crystal, space group, observed, functional, remark, result
ordered SnS0.6Se0.4, "Immm, #71", -, GGA-PBEsol, -, ρ_calc 5.701 g/cm³; average distance from each atom to its closest neighbor 2.880 Å; a-axis length 4.116 Å; lattice constant b 5.833 Å; c-axis lattice parameter 20.57 Å; ⟨d⟩ from the Sn site to its 6 NNs 2.912 Å
a-(ZnO)0.63(SnO2)0.283(In2O3)0.087, -, -, r2SCAN+rVV10, a learned potential made the glass, density d 6.12 g/cm³
amorphous Ti59La41 oxide, -, -, r2SCAN+rVV10, a learned potential made the glass, density d 5.02 g/cm³
Rh2ZrSi, "Cmcm, #63", -, r²SCAN, -, ρ_calc 8.80 g/cm³; E_compound − E_competing phases 22 meV/atom; cohesive energy (E_coh) 6.33 eV/atom; DOS at E_F 0.52 per eV per atom
CoO2, "I41/amd, #141", -, r2SCAN+U, -, ρ_calc 4.92 g/cm³; E_compound − E_competing phases 228 meV/atom
amorphous 53.8In2O3·46.2HfO2, -, -, r2SCAN+rVV10, a learned potential made the glass, density d 7.61 g/cm³
CaMgMn2Ge2, "P4mm, #99", -, r²SCAN, -, ρ_calc 4.52 g/cm³; E_compound − E_competing phases 18 meV/atom; cohesive energy (E_coh) 3.45 eV/atom; DOS at E_F 0.17 per eV per atom
FeMoO4F, "C2/c, #15", -, r²SCAN, -, ρ_calc 3.65 g/cm³; E_compound − E_competing phases 7 meV/atom; cohesive energy (E_coh) 5.30 eV/atom
MgFe3Cu2Al4, "P4/mmm, #123", -, r2SCAN+rVV10, -, ρ_calc 5.52 g/cm³; E_compound − E_competing phases 57 meV/atom; cohesive energy (E_coh) 4.16 eV/atom; DOS at E_F 0.35 per eV per atom
InMo3S3, "P63/m, #176", -, r2SCAN+rVV10, -, ρ_calc 5.93 g/cm³; E_compound − E_competing phases 42 meV/atom; cohesive energy (E_coh) 4.87 eV/atom
La4RuMn3, "Pmm2, #25", -, GGA-PBEsol, -, ρ_calc 7.466 g/cm³; average distance from each atom to its closest neighbor 2.639 Å; a-axis length 3.550 Å; lattice constant b 4.479 Å; c-axis lattice parameter 11.49 Å; ⟨d⟩ from the Mn site to its 9 NNs 2.928 Å
AgMnIn4S8, "R3m, #160", -, r²SCAN, -, ρ_calc 4.69 g/cm³
NiPd2O5, "P-1, #2", -, r2SCAN+U, -, ρ_calc 6.71 g/cm³; E_compound − E_competing phases 24 meV/atom
VI3, "P63/mcm, #193", "VI3 (phase not stated): density = 5.14 g/cm³ (293 K, pycnometry)", r2SCAN+U+rVV10, -, ρ_calc 5.00 g/cm³; E_compound − E_competing phases 31 meV/atom
Cd2Hg2SeTe3, "Ima2, #46", -, r²SCAN, -, ρ_calc 6.663 g/cm³; average distance from each atom to its closest neighbor 2.757 Å; a-axis length 9.161 Å; lattice constant b 9.152 Å; c-axis lattice parameter 12.93 Å
MgPtH4, "Immm, #71", -, r²SCAN, -, ρ_calc 6.155 g/cm³; average distance from each atom to its closest neighbor 1.739 Å; a-axis length 3.006 Å; lattice constant b 4.520 Å; c-axis lattice parameter 8.872 Å; ⟨d⟩ from the Mg site to its 12 NNs 2.401 Å
Ca3YTiNb3O12, "Pc, #7", -, r²SCAN, -, ρ_calc 5.02 g/cm³; E_compound − E_competing phases 96 meV/atom; cohesive energy (E_coh) 6.58 eV/atom; DOS at E_F 0.28 per eV per atom
amorphous Fe76P24 alloy, -, -, r²SCAN, a learned potential made the glass, volumetric mass density 7.036 g/cm³; formation energy E_f -0.143 eV/atom
amorphous W78Ca22 alloy, -, -, r²SCAN, a learned potential made the glass; the alloy has partly unmixed, density d 11.5 g/cm³
thortveitite-type Zn2P2O7, -, "Zn2P2O7 (α, C2/c): density = 4.1 g/cm³ (directly measured density)", HSE, -, ρ_calc 4.232 g/cm³; average distance from each atom to its closest neighbor 1.616 Å; a-axis length 6.585 Å; lattice constant b 8.301 Å; c-axis lattice parameter 4.529 Å; β (conventional cell) 105.1 deg
Ba6Y6RhPd24Zn8, "Amm2, #38", -, r²SCAN, -, ρ_calc 8.28 g/cm³; E_compound − E_competing phases 37 meV/atom; cohesive energy (E_coh) 4.10 eV/atom; DOS at E_F 0.37 per eV per atom
Li8Cu8B9C30N9I16, "P2, #3", -, r2SCAN+rVV10, -, ρ_calc 3.83 g/cm³; E_compound − E_competing phases 54 meV/atom; cohesive energy (E_coh) 5.58 eV/atom
CoBr2, "P-3m1, #164", "density = 4.91 g/cm³ (hexagonal, 298 K), cohesive energy = 2.99 eV per atom (heats of formation)", r2SCAN+rVV10, -, ρ_calc 5.00 g/cm³; E_compound − E_competing phases -182 meV/atom; cohesive energy (E_coh) 3.28 eV/atom
TiPt5Be4, P4/mmm, -, r²SCAN, -, ρ_calc 14.54 g/cm³; E_compound − E_competing phases -1 meV/atom; cohesive energy (E_coh) 5.67 eV/atom; DOS at E_F 0.22 per eV per atom